Calculated properties

r²SCAN+SOC run on C₁₄H₁₅N₅O₆ (Pc) finished: valence spin splitting = 0.00 meV, conduction spin splitting = 0.00 meV
vdW-DF2 run on CdSe (Fm-3m), Ta substituting for Cd, 1 in 27 (remark: doubtful: it includes the strain energy of another functional's geometry) finished: substitution energy = -0.04 eV
r²SCAN run on SrIrPtAl2 (P4/nmm) finished: nearest neighbours (Ir–Al) = 2.47 Å, nearest neighbours (Pt–Al) = 2.54 Å, nearest neighbours (Sr–Ir) = 3.26 Å
r²SCAN run on Rb₂Te₂ (P6̄2m) (remark: signs depend on the cell's orientation) finished: second-harmonic coefficient (d11) = 0.12 pm/V